DFT results

KTcCl5 in P-1 / r2SCAN+rVV10 / hole mass mh at 2 degrees from [110] 2.8 m_0 / hole mass mh at 5 degrees from [1−10] 4.5 m_0
SrHg2O2Cl2 in P21/c / DFT-r2SCAN / hole effective mass at 9° from the c axis 2.7 m_0 / mh* (∥ b) 5.2 m_0 / m* of holes at 9° from the normal to (100) 30 m_0
Sn5MnBr12 in No. 12 / r2SCAN+U+rVV10 / hole mass 6° off the a-axis 1.5 m_0 / mh* (∥ b) 1.9 m_0 / valence-band hole effective mass at an angle of 6° to the reciprocal axis c* 4.6 m_0
C13H8N2OTe in No. 5 / r2SCAN+rVV10 / mh* (∥ b) 2.7 m_0 / hole mass along the a-axis 5.8 m_0
InTl2NaCl4 in No. 10 / r2SCAN+rVV10 / m* of holes at 18° from the normal to (100) 0.34 m_0 / hole effective mass at 18° from the c axis 0.42 m_0 / mh* (∥ b) 0.46 m_0
Fe2AcYO6 in No. 8 / r2SCAN+U / m* of holes at 22° from the normal to (100) 0.59 m_0 / hole effective mass at 22° from the c axis 0.93 m_0 / mh* (∥ b) 9.1 m_0
VPbTlO5 in No. 15 / DFT-r2SCAN / valence-band hole effective mass at an angle of 15° to the reciprocal axis c* 1.1 m_0 / hole mass 15° off the a-axis 1.9 m_0 / mh* (∥ b) 20 m_0
SnCsIF2 in No. 6 / r2SCAN+rVV10 / hole effective mass at 15° from the c axis 0.73 m_0 / mh* (∥ b) 0.93 m_0 / m* of holes at 15° from the normal to (100) 4.6 m_0
CuYSrS3 in No. 11 / DFT-r2SCAN / mh* (∥ b) 0.51 m_0 / hole mass mh at 5 degrees from [101] 18 m_0
samarium oxychloride (SmOCl) in No. 129 / DFT-r2SCAN / effective hole mass parallel to the ab plane 1.5 m_0 / hole mass parallel to the c-axis 5.5 m_0
CdCuIrH6 in No. 5 / DFT-r2SCAN / hole mass along the a-axis 0.25 m_0 / mh* (∥ b) 0.86 m_0 / out-of-plane hole effective mass (⊥ ab) 12 m_0
AgHg2GaF8 in C2/m / DFT-r2SCAN / hole mass along the a-axis 1.4 m_0 / out-of-plane hole effective mass (⊥ ab) 11 m_0 / mh* (∥ b) 43 m_0
PuY2Na3Te6 in No. 12 / r2SCAN+rVV10 / mh* (∥ b) 0.64 m_0 / hole mass along the a-axis 1.6 m_0 / out-of-plane hole effective mass (⊥ ab) 6.2 m_0
C9H3Co2FO6 in C2/c / r2SCAN+rVV10 / hole mass parallel to the c-axis 8.2 m_0
aspartic acid (C4H7NO4) in No. 4 / r2SCAN+rVV10 / hole mass mh at 8 degrees from [10−1] 0.90 m_0 / mh* (∥ b) 5.4 m_0 / m* of holes at 22° from the normal to (100) 12 m_0
NbCs2Br2Cl4 in No. 139 / r2SCAN+rVV10 / effective hole mass parallel to the ab plane 2.4 m_0 / hole mass parallel to the c-axis 1.9 m_0
Mn2Mo3O8 in P63mc / r2SCAN+U / effective hole mass parallel to the ab plane 14 m_0
C9H11NOS in No. 2 / r2SCAN+rVV10 / hole mass mh at 20 degrees from [011] 3.7 m_0 / hole mass mh at 12 degrees from [01−1] 9.1 m_0 / m* of holes at 8° from the normal to (100) 15 m_0
lutetium oxyhydroxide (LuO(OH)) in No. 11 / DFT-r2SCAN / hole mass along the a-axis 0.93 m_0 / mh* (∥ b) 1.5 m_0
ZnAl2SiO6 in C2/c / DFT-r2SCAN / hole mass 9° off the a-axis 1.9 m_0 / mh* (∥ b) 5.1 m_0 / valence-band hole effective mass at an angle of 9° to the reciprocal axis c* 5.5 m_0
BeAcBrF4 in No. 12 / DFT-r2SCAN / hole mass parallel to the c-axis 0.46 m_0
NaNpO5P in No. 15 / DFT-r2SCAN / hole mass parallel to the c-axis 1.7 m_0 / mh* (∥ b) 34 m_0 / mh* normal to the bc plane 39 m_0
MnScAlS4 in Imma / DFT-r2SCAN / mh* (∥ b) 0.57 m_0 / hole mass along the a-axis 0.64 m_0 / hole mass parallel to the c-axis 10 m_0
TbTlTe2 in No. 166 / r2SCAN+rVV10 / effective hole mass parallel to the ab plane 0.26 m_0 / hole mass parallel to the c-axis 0.16 m_0
La(CN2)F in Cmcm / DFT-r2SCAN / mh* (∥ b) 0.56 m_0 / hole mass parallel to the c-axis 0.86 m_0 / hole mass along the a-axis 2.4 m_0
BiCa4I5 in No. 12 / r2SCAN+rVV10 / mh* (∥ b) 0.24 m_0 / hole effective mass at 12° from the c axis 4.9 m_0 / m* of holes at 12° from the normal to (100) 9.5 m_0
CsZnGaBr4 in P21/m / r2SCAN+rVV10 / hole mass along the a-axis 0.49 m_0 / out-of-plane hole effective mass (⊥ ab) 4.1 m_0 / mh* (∥ b) 4.5 m_0
C10H16O in No. 4 / r2SCAN+rVV10 / out-of-plane hole effective mass (⊥ ab) 7.1 m_0 / mh* (∥ b) 30 m_0
PtCs2Cl3F in No. 38 / r2SCAN+rVV10 / hole mass along the a-axis 6.7 m_0
C16H8S4Se4 in P-1 / r2SCAN+rVV10 / effective hole mass at 4 degrees from the direction perpendicular to the a–c plane 2.7 m_0 / hole effective mass at 13° from the c axis 5.9 m_0 / m* of holes at 15° from the normal to (100) 7.8 m_0
VCs2IBr5 in No. 107 / r2SCAN+U+rVV10 / effective hole mass parallel to the ab plane 1.6 m_0 / hole mass parallel to the c-axis 0.82 m_0
ThRbS2F in No. 11 / r2SCAN+rVV10 / mh* (∥ b) 3.0 m_0 / hole effective mass at 3° from the c axis 5.8 m_0 / m* of holes at 3° from the normal to (100) 22 m_0